Simulation summary

| Crystal | Symmetry | System | Functional | Remark | E_vac − E_F [eV] |
|---|---|---|---|---|---|
| tetragonal Cu4CaP2 (100) surface | P42/mnm, #136 | outermost layer P, subsurface Cu | r2SCAN | - | 4.69 |
| NbMoCo4 | P-3m1 | (10-10) surface, 12.1 Å film | r2SCAN | doubtful | 4.29 |
| cubic Rh2HfSc (211) surface | Fm-3m, #225 | - | r2SCAN | - | 3.55 |
| monoclinic Bi2Pd2Sr (11-2) surface | P21/m, #11 | - | r2SCAN+rVV10 | - | 3.99 |
| tetragonal Y3Ge2 (211) surface | P4/mbm, #127 | - | r2SCAN | - | 3.30 |
| IrGa2 | Fm-3m | (331) surface | r2SCAN | - | 4.55 |
| Ni2TeSe3 | R-3m | sheet, 1 layer | rVV10 | - | 4.92 |
| YNiCu | Pmma | (012) surface, no spin | r2SCAN | - | 3.62 |
| cubic InCuPtHf (110) surface | F-43m, #216 | 9.1 Å thick | r2SCAN | - | 4.31 |
| Mg6CBi2 | Fm-3m | (111) surface | r2SCAN | - | 3.59 |
| rhombohedral Sc4SeS2 (10-11) surface | R-3m, #166 | outermost layer S, subsurface Sc and Se | r2SCAN | - | 3.64 |
| FeNiSi | Pnma | (112) surface | r2SCAN | - | 4.76 |
| orthorhombic Rh3YO6 (100) surface | Cmmm, #65 | outermost layer YRhO2, subsurface 2 O | r2SCAN | - | 4.56 |
| rhombohedral Al3Co2Fe3 (0001) surface | R3m, #160 | outermost layer half a layer of Fe, subsurface Al, Co and Fe | r2SCAN | - | 4.00 |
| tetragonal Al4Ir5Mn (001) surface | P4/mmm, #123 | outermost layer Mn, subsurface Ir | r2SCAN | - | 2.89 |
| tetragonal ordered Sr0.5Ca0.5Ag (110) surface | P4/mmm, #123 | 10.6 Å thick | LDA | - | 2.08 |
| HfZr2Ag | P4/mmm | (110) surface, 11.1 Å film | r2SCAN | - | 3.82 |
| tetragonal Sc5SiTe4 (001) surface | I4/m, #87 | - | r2SCAN+rVV10 | - | 3.42 |
| cubic FeCo3S4 (110) surface | P-43m, #215 | outermost layer half a layer of Co2S2, subsurface CoFeS2 | r2SCAN | - | 5.49 |
| Zr3TiN | C2/m | (110) surface, ending in half a plane of N over Zr | r2SCAN | - | 3.87 |
| tetragonal Ru3GdKGeSi2 (001) surface | P4/nmm, #129 | - | r2SCAN | - | 2.00 |
| NbRhIr2 | P4/mmm | (111) surface, ending in NbRhIr2 over NbRhIr2 | r2SCAN | - | 5.15 |
| tetragonal WV (110) surface | P4/nmm, #129 | 8.7 Å thick | PBEsol | - | 4.90 |
| orthorhombic NiNdGe3 (131) surface | Cmmm, #65 | outermost layer NiGe3, subsurface 2 Nd | r2SCAN | - | 3.91 |